DFT results

AlInPt (F-43m, no. 216) was studied in r2SCAN, where its density equals 9.50 g/cm³, its energy above competing phases equals 107 meV/atom, its cohesive energy equals 4.59 eV/atom and its states at Fermi level equals 0.37 per eV per atom.
Within r2SCAN, VHf2N3 (Immm, no. 71) is found to have a density of 11.28 g/cm³, a cohesive energy of 7.01 eV/atom and a states at Fermi level of 0.16 per eV per atom.
MnFeCoSi (F-43m) was studied in r2SCAN+rVV10, where its density equals 7.69 g/cm³, its energy above competing phases equals 62 meV/atom, its cohesive energy equals 4.88 eV/atom and its states at Fermi level equals 0.30 per eV per atom.
Within PBE, Co3PaB2 (P6/mmm, no. 191) is found to have a density of 10.84 g/cm³, an energy above competing phases of -62 meV/atom, a cohesive energy of 6.30 eV/atom and a states at Fermi level of 0.58 per eV per atom.
Within r2SCAN, YScMn4 (F-43m) is found to have a density of 5.19 g/cm³, an energy above competing phases of 8 meV/atom, a cohesive energy of 3.61 eV/atom and a states at Fermi level of 0.63 per eV per atom.
Mg2CaBa3Ge3 (P21/m, no. 11) was studied in PBE, where its density equals 4.31 g/cm³, its energy above competing phases equals 24 meV/atom, its cohesive energy equals 2.96 eV/atom and its states at Fermi level equals 0.061 per eV per atom.
WCrCsCl6 (Cm, no. 8) was studied in r2SCAN+U+rVV10, where its density equals 3.54 g/cm³.
Au2AgI3 (C2/m, no. 12) was studied in r2SCAN+rVV10, where its density equals 7.73 g/cm³, its energy above competing phases equals 6 meV/atom and its cohesive energy equals 2.64 eV/atom.
Within r2SCAN, CaGeIrO5 (C2/c, no. 15) is found to have a density of 6.59 g/cm³, an energy above competing phases of 50 meV/atom and a cohesive energy of 5.30 eV/atom.
Within r2SCAN, BiTe (Fm-3m, no. 225) is found to have a density of 8.26 g/cm³, a cohesive energy of 2.33 eV/atom and a states at Fermi level of 0.725 per eV per atom. Experimentally, BiTe (tsumoite, P-3m1) has a density of 8.16 g/cm³ (natural mineral, directly measured).
ordered TaVGa0.5Al0.5 (Cmcm, no. 63) was studied in r2SCAN, where its density equals 10.19 g/cm³, its cohesive energy equals 5.56 eV/atom and its states at Fermi level equals 0.71 per eV per atom.
Within r2SCAN, C49 ZrSi2 is found to have a density of 4.87 g/cm³, an energy above competing phases of -4 meV/atom, a cohesive energy of 5.67 eV/atom and a states at Fermi level of 0.21 per eV per atom. In experiments on ZrSi2 (Cmcm), the density is 4880 kg/m³ (orthorhombic).
Within PBE, Pt3Th (Pm-3m, no. 221) is found to have a density of 17.84 g/cm³, an energy above competing phases of 25 meV/atom, a cohesive energy of 6.80 eV/atom and a states at Fermi level of 0.35 per eV per atom.
Mn2NaAsSe (I4mm, no. 107) was studied in r2SCAN, where its density equals 4.19 g/cm³ and its cohesive energy equals 3.36 eV/atom.
C15 V2Ta (Fd-3m, no. 227) (+2% equibiaxial strain in (001)) was studied in PBEsol, where its density equals 10.56 g/cm³, its mean distance to the nearest neighbour equals 2.617 Å, its shortest distance from V to its first shell of neighbours equals 2.488 Å, its longest distance from V to its first shell of neighbours equals 2.543 Å and its strain normal to the (001) plane equals -2.470 %.
CsN3 (C2/m, no. 12) was studied in r2SCAN, where its density equals 3.41 g/cm³, its energy above competing phases equals 12 meV/atom and its cohesive energy equals 3.94 eV/atom. Experimentally, CsN3 (I4/mcm) has a density of 3.5 g/cm³ (approximate).